r2SCAN+DMFT at 600 K with a fixed double counting, paramagnetic gives trigonal Co$_{3}$Ni$_{3}$C (P-3m1) (double counting: fixed, bands: r2scan, kelvin: 600) a paramagnetic DMFT band gap of 0.0 eV, a max. long-lived local moment m$_{z}$ (DMFT, PM phase) of 0.70 μ_B and a largest single-axis instantaneous local moment from dynamical mean-field theory of 1.57 μ_B.
DFT (r2SCAN) gives tetragonal Ca$_{4}$Au$_{3}$Ge (I4/mmm) an Im ε$_{inter}$ at ħω = 0.5 eV of 57, an Im ε$_{inter}$ at ħω = 0.75 eV of 36, an Im ε$_{inter}$ at ħω = 1 eV of 49, an Im ε$_{inter}$ at ħω = 1.25 eV of 44, an Im ε$_{inter}$ at ħω = 1.5 eV of 25 and an Im ε$_{inter}$ at ħω = 2 eV of 7.1.
r2SCAN+rVV10 gives a-La$_{31.7}$Hf$_{6.9}$O$_{61.4}$ (remark: a learned potential made the glass) a density of 6.75 g/cm^3.
r2SCAN+U gives monoclinic Li$_{2}$NiO$_{3}$ (C2/m) (temperature: 300 K) a median mean free path Λ of thermal energy carriers of 25 nm, a median velocity of the phonons responsible for heat conduction of 4.7 km/s and a median relaxation time of heat-carrying phonons of 4.9 ps.